{"formula": "Hf2AlScAg2Se8", "sg": "P222_1", "xc": "HSE", "heat of formation [eV/atom]": -1.21}
{"formula": "AlAgSe2O8", "sg": "C2/m", "xc": "HSE", "remark": "doubtful: it includes the strain energy of another functional's geometry", "heat of formation [eV/atom]": -1.11}
{"formula": "Ta2Zr2VN5", "sg": "P-6m2", "xc": "SCAN", "remark": "doubtful: it includes the strain energy of another functional's geometry", "heat of formation [eV/atom]": -1.34}
{"formula": "CmCl3", "sg": "P6_3/m", "xc": "r²SCAN", "heat of formation [eV/atom]": -2.55}
{"formula": "Sn2Mg2Sr", "sg": "P4/nmm", "xc": "PET-OMAD-S (machine-learned potential)", "heat of formation [eV/atom]": -0.46}
{"formula": "Co2InAg3Au4", "sg": "Amm2", "xc": "GGA-PBEsol", "remark": "not the ground state", "heat of formation [eV/atom]": 0.07}
{"formula": "MgTeO3·6H2O", "sg": "R3", "xc": "r2SCAN+rVV10", "heat of formation [eV/atom]": -1.27}
{"formula": "In5AlAs6", "sg": "R3", "xc": "SevenNet-0 (machine-learned potential)", "heat of formation [eV/atom]": -0.27}
{"formula": "cubic Laves phase V2Hf", "xc": "optB88-vdW", "heat of formation [eV/atom]": 0.03}
{"formula": "C14H8Cl2CuO4", "sg": "P2_1/c", "xc": "r2SCAN+rVV10", "heat of formation [eV/atom]": -0.24}
{"formula": "PuAuKSe3", "sg": "Cmcm", "xc": "r2SCAN+rVV10", "heat of formation [eV/atom]": -1.26}
{"formula": "chalcopyrite silver gallium selenide", "sg": "I-42d", "xc": "LAK", "heat of formation [eV/atom]": -0.60, "measured": "formation enthalpy = -239.4 kJ/mol (298 K, EMF)"}